Simulation summary

| compound | space group | case | functional | remark | result |
|---|---|---|---|---|---|
| Sc2PtSn intermetallic | Fm-3m, No. 225 | - | r2SCAN meta-GGA | - | shear modulus 21 GPa; Young's modulus (Y) 60 GPa |
| zinc blende BiGa | - | - | r²SCAN+rVV10 | - | partial DOS of Ga 4s states at EF per eV and Ga atom 0.009; partial DOS of Ga 4p states at EF per eV and Ga atom 0.025; partial DOS of Bi 6s states at EF per eV and Bi atom 0.005; partial DOS of Bi 6p states at EF per eV and Bi atom 0.062 |
| HfLaO2N | I2_12_12_1, No. 24 | - | r2SCAN meta-GGA | - | dominant Raman mode frequency 124 cm^-1; percentage contribution of the strongest mode to the total integrated Raman intensity 23; Raman scattering efficiency of the most intense mode 330 ×10⁻⁹ per cm per sr; total Raman efficiency S_tot 1500 ×10⁻⁹ per cm per sr; mean ε∞ 5.81 |
| magnesium indium aluminum sulfide MgInAlS4 | I-4, No. 82 | hole-type charge carriers | HSE06 + SOC | - | (PF/τ)_max (300 K) 24 ×10¹⁰ W/(m K² s); (PF/τ)_max (600 K) 33 ×10¹⁰ W/(m K² s); (PF/τ)_max (900 K) 35 ×10¹⁰ W/(m K² s) |
| potassium cerium tantalum oxide K2CeTa5O15 | P4/mbm, No. 127 | - | r²SCAN+U | - | Ce magnetic moment 0.95 μB |
| Cd4S2SeTe | I-42m | - | vdW-DF3-opt2 | - | conduction-band effective mass 0.06 m_0 |
| BiSeI | C2/m, No. 12 | - | r²SCAN+D3(BJ) | - | lowest zone-center optical phonon frequency (negative if imaginary) 38.61 cm^-1 |
| SnO | Pmn21 | Li on Sn's site, in the growth that favours it most | r²SCAN+rVV10 with HSE06 band edges | further charges may be stable | formation energy with the Fermi level at midgap 0.85 eV |
| artroeite (PbAlO2H2F3) | - | - | r²SCAN+rVV10 | - | average atomic basin volume of lead from Bader analysis 21.1 Å3; average atomic basin volume of aluminum from Bader analysis 3.1 Å3; average atomic basin volume of oxygen from Bader analysis 14.0 Å3; average atomic basin volume of hydrogen from Bader analysis 1.5 Å3; average atomic basin volume of fluorine from Bader analysis 13.8 Å3 |
| rubidium silver lutetium fluoride Rb2AgLuF6 | Fm-3m, No. 225 | - | r²SCAN + SOC | - | valence-band spin splitting Δv 0.00 meV; valence-band spin-splitting coefficient α 0.00 eV Å; spin-orbit-induced spin splitting in the conduction band 0.00 meV; conduction-band spin-splitting coefficient α 0.00 eV Å |
| P63/mmc V2AlC(0001) on I4/mmm Ba2SnO4(001) | - | - | r²SCAN+rVV10 | - | minimum interfacial distance 1.97 Å; potential step due to the interface dipole 3.99 eV |
| TiCd2 intermetallic | P6/mmm, No. 191 | j: 0.0, double counting: fixed, bands: r2scan, kelvin: 600 | r²SCAN+DMFT at 600 K with J = 0 eV and a fixed double counting | - | proportion of states on the magnetic ions at the poorer edge of the DMFT band gap, defined as 0 if the gap is absent or set by a broad band 0.00 % |
| (001)-oriented Ag2BaGeS4 surface | I222, No. 23 | slab thickness = 4.0 Å | HSE06 hybrid DFT | - | conduction band minimum below the vacuum level 3.11 eV |
| sodium manganese vanadium selenide Na2MnV2Se6 | C2/m, No. 12 | - | r2SCAN meta-GGA | - | average atomic basin volume of sodium from Bader analysis 9.7 Å3; average atomic basin volume of manganese from Bader analysis 10.7 Å3; average atomic basin volume of vanadium from Bader analysis 10.6 Å3; average atomic basin volume of selenium from Bader analysis 32.1 Å3 |
| film of RbPrSe2(10-14) (R-3m) on B6As(10-11) (R-3m) | - | - | r²SCAN+rVV10 | - | minimum interfacial distance 2.05 Å; potential step due to the interface dipole -2.14 eV |
| Mo2Pt9Cu intermetallic | P4/mmm, No. 123 | - | r2SCAN meta-GGA | - | maximum spin moment within an atomic sphere 0.82 μB |
| C8H8O4Zn | P-1 | - | r²SCAN+rVV10 | - | bulk modulus 18 GPa |
| Rh9IrZn2 intermetallic | P4/mmm, No. 123 | - | r2SCAN meta-GGA | - | (ρλ)_max (worst transport axis) 12.2 ×10⁻¹⁶ Ω m² |
| mercury platinum chloride HgPtCl6 | C2/m, No. 12 | 2D sheet, 2-layer | HSE06+D3 | - | conduction band minimum below the vacuum level 5.13 eV |
| barium manganese hafnium oxide Ba3MnHf2O9 | P-3m1, No. 164 | - | r²SCAN+U shifted to the HSE06 gap | - | absorption threshold for vertical transitions at α = 1 μm⁻¹ 3.75 eV; calculated onset–gap separation (E_onset − E_gap) 0.18 eV; absorption threshold for vertical transitions at α = 10 μm⁻¹ 3.89 eV; absorption coefficient at 589 nm from direct transitions 0.00 per μm; ideal solar cell efficiency for a 0.5 μm thick absorber with direct absorption only 0.4 % |
| K3B6O10Cl | R3m | - | HSE06 hybrid DFT | - | calculated direct band gap 6.93 eV; calculated SOC-corrected band gap 6.91 eV |
| Si→Ge substitution at the WSi2(110)/Si(111) junction interface | - | incorporated dose: 1.95x10^14 at/cm2 | r2SCAN meta-GGA | an idealized interface; this method failed its lab check | n-type SBH modulation by the interfacial dopant, relative to the undoped contact -0.01 eV |
| ZnC4O4·2H2O | C2/c | - | r2SCAN meta-GGA | - | conduction-band effective mass 9.80 m_0 |
| Ce2SiO4Te | Pbcm, No. 57 | - | r²SCAN+U | - | Vzz(Si) 2.30 ×10²¹ V/m²; electric field gradient asymmetry η at the silicon nucleus 0.11; Vzz(Te) 4.83 ×10²¹ V/m²; electric field gradient asymmetry η at the tellurium nucleus 0.26 |
| Ca2TbUO6 | R3 | - | r²SCAN+U | - | formation energy from the elements -3.60 eV atom⁻¹ |
| Zr5Ga3 | P63/mcm | - | r2SCAN meta-GGA | - | magnon band width 216 meV |
| Ca5Si2N6 | C2/m, No. 12 | hole-type charge carriers | HSE06 + SOC | - | thermopower at 600 K for a doping level of 1e+18 cm⁻³ 706 μV/K; thermopower at 600 K for a doping level of 1e+19 cm⁻³ 508 μV/K; thermopower at 600 K for a doping level of 1e+20 cm⁻³ 311 μV/K; thermopower at 600 K for a doping level of 1e+21 cm⁻³ 127 μV/K |
| zirconium titanium telluride Zr2TiTe6 | C2/m, No. 12 | - | r²SCAN+rVV10 | - | mean imaginary dielectric constant ε₂ due to interband transitions at wavelengths of 800 to 2500 nm 18 |
| strontium rhodium tantalum oxide Sr2RhTaO6 | I4/m, No. 87 | point defect O_i, at the chemical potential limit most favorable to the defect | r²SCAN with HSE06 band edges | further charges may be stable | formation energy with the Fermi level at midgap 2.73 eV |
| Ni2Pd6Zn intermetallic | Fmmm, No. 69 | - | r²SCAN + SOC | - | orbital moment per Ni atom (M ∥ a) 0.078 μB |
| EuLa2Ga3 intermetallic | P4/mmm, No. 123 | - | r2SCAN meta-GGA | - | lowest zone-center optical phonon frequency (negative if imaginary) 57.52 cm^-1 |
| PtTe2–1L-WSSe (Se side down) interface | - | - | r²SCAN+rVV10 | - | unrelaxed separation energy per unit area 0.281 J m-2; interfacial spacing 3.573 Å; work function Φ of the contact 4.392 eV; vacuum level shift on adding the 2D layer 0.666 eV |